Calculated properties

PBE0 run on Y8TcSi7O28 in P1, No. 1 finished: unit cell volume = 576.0 Å³, number of formula units Z = 1
r2SCAN meta-GGA run on Ti2Zr3WC3 in P3m1, No. 156 finished: unit cell volume = 136.0 Å³, number of atoms in the cell = 9
PET-OMAD-S (machine-learned potential) run on Nb2Se3 in P21/m, No. 11 finished: unit cell volume (10 atoms) = 196.5 Å³
optPBE-vdW run on stannite Cu2HgGeS4 in I-42m finished: unit cell volume (Z = 2) = 334.8 Å³, volume per atom = 20.93 Å³
PET-OMAD-S (machine-learned potential) run on Bi2TiAlO6 in I4/m finished: unit cell volume = 227.4 Å³, number of formula units Z = 2
r²SCAN+rVV10 run on BeSn2N2 in P63/mmc finished: unit cell volume = 180.2 Å³, number of atoms in the cell = 10
MACE-MPA-0 (machine-learned potential) run on Tl2ZnHfS4 in C2/m, No. 12 finished: unit cell volume = 382.9 Å³, number of formula units Z = 2
r2SCAN meta-GGA run on Ca2Be2ZrN4 in P-1, No. 2 finished: unit cell volume = 312.9 Å³, number of atoms in the cell = 27